Calculated properties

At the LAK level, AlBNSb [P3m1] shows a unit-cell volume of 59.54 Å³ and a number of atoms in the cell of 4. According to DFT-PBEsol, Pb2HfTiO6 [P4mm] has a unit-cell volume of 131.8 Å³, a number of formula units Z of 1 and a volume per atom of 13.18 Å³. At the SevenNet-0 (machine-learned potential) level, K$_{2}$AgGaCl$_{6}$ [Fm$\bar{3}$m] shows a unit-cell volume (40 atoms) of 1069 Å³. According to AM05, NbW$_{2}$Al [Fm$\bar{3}$m] has a unit-cell volume of 251.7 Å³, a number of atoms in the cell of 16 and a volume per atom of 15.73 Å³. At the DFT-r2SCAN level, Sc6Ru3Zn3BC2 [C2/m] shows a unit-cell volume (30 atoms) of 487.5 Å³. At the rSCAN level, wurtzite MgSe shows a unit-cell volume of 104.6 Å³ and a number of formula units Z of 2. According to WC, NaLi$_{2}$Zr$_{3}$Rh$_{3}$Sn$_{3}$ [Imm2] has a unit-cell volume (24 atoms) of 409.3 Å³ and a volume per atom of 17.05 Å³. At the DFT-PBEsol level, NaLiTa2O6 [R3] shows a unit-cell volume (hexagonal axes, 30 atoms) of 341.5 Å³.